compound & symmetry & theory & reflectance (450 nm) [%] & reflectance (550 nm) [%] & reflectance (633 nm) [%] & reflectance (650 nm) [%] \\
\hline
Au8In2Al3 & Cmmm, no. 65 & r2SCAN & 78 & 78 & 80 & 80 \\
LaAg2Ga & Amm2, no. 38 & r2SCAN & 53 & 62 & 60 & 59 \\
Ba5Rh3 & P6_3/mcm, no. 193 & r2SCAN & 50 & 50 & 52 & 53 \\
NbNi3Al2 & P4/mmm, no. 123 & r2SCAN & 46 & 43 & 41 & 44 \\
La2RhPd3P4 & P-4m2 & r2SCAN & 43 & 44 & 47 & 47 \\
GaBi & P4/nmm, no. 129 & r2SCAN+rVV10 & 71 & 73 & 71 & 71 \\
Sr2Pd6CuGe & C2/m, no. 12 & r2SCAN & 54 & 56 & 55 & 55 \\
LaYAu2Si2 & P-3m1, no. 164 & r2SCAN & 36 & 41 & 53 & 54 \\
Sr2Mg6Al & C2/m, no. 12 & r2SCAN & 69 & 70 & 73 & 73 \\
RhPt4Cu4 & I4/mmm & r2SCAN & 59 & 69 & 74 & 74 \\
Ca4Au2N & I4/mmm, no. 139 & r2SCAN & 24 & 50 & 35 & 43 \\
Ti2Co3Ge2 & R3m, no. 160 & r2SCAN & 54 & 53 & 53 & 53 \\
HfNiRuAl & F-43m, no. 216 & r2SCAN & 43 & 41 & 43 & 43 \\
Ca3Rh2Ga4 & C2/m, no. 12 & r2SCAN & 50 & 52 & 53 & 53 \\
BaMg5Si3 & Cmcm, no. 63 & r2SCAN & 55 & 54 & 52 & 51 \\
Ba2Sr3Ge3Si4 & P-62m & r2SCAN & 47 & 40 & 34 & 34 \\
Bi9I2 & P21/m & r2SCAN+rVV10 & 64 & 57 & 54 & 53 \\
TiVRuAl & F-43m, no. 216 & r2SCAN & 60 & 51 & 49 & 49 \\
Y8AsP3Se4 & R-3m & r2SCAN & 24 & 17 & 9 & 8 \\
SrGaGe & P-6m2, no. 187 & r2SCAN & 45 & 38 & 30 & 30 \\
YPtAg & P-1 & r2SCAN & 41 & 40 & 46 & 48 \\
Sr2Ag & I4/mcm & r2SCAN & 62 & 58 & 68 & 69 \\
Sc5Cu4Zn & P4/mmm & r2SCAN & 34 & 37 & 44 & 45 \\
SrAu5Sn2 & Immm & r2SCAN & 55 & 65 & 64 & 64 \\
Sc2SbTe & P6_3/mmc, no. 194 & r2SCAN+rVV10 & 37 & 34 & 34 & 35 \\
LaZn2Ga & P6_3/mmc, no. 194 & r2SCAN & 57 & 57 & 63 & 65 \\
Zr3RhAu2Zn3 & P-62m & r2SCAN & 51 & 54 & 51 & 50 \\
Tb5Tl3 & P6_3/mcm, no. 193 & r2SCAN & 45 & 54 & 53 & 52 \\
ZnIn5 & P-6m2, no. 187 & r2SCAN & 93 & 93 & 93 & 93 \\
TmMnGe & P-62m, no. 189 & r2SCAN & 43 & 49 & 47 & 47 \\
YMg2Au3 & P-3m1, no. 164 & r2SCAN & 58 & 65 & 77 & 78 \\
Ta2Mo & I4/mmm, no. 139 & r2SCAN & 52 & 53 & 55 & 55 \\